First-principles data

PtNiGeO6 [P-31c, No. 163]
functional: r2SCAN+U
electric field gradient Vzz at Ni: -0.80 ×10²¹ V/m²
nickel electric field gradient (EFG) asymmetry parameter: 0.00
modulus of the nickel nuclear quadrupole coupling e²Qq/h: 3.13 MHz
highest nuclear quadrupole resonance frequency of nickel: 1.56 MHz
electric field gradient Vzz at Ge: 3.17 ×10²¹ V/m²
germanium electric field gradient (EFG) asymmetry parameter: 0.00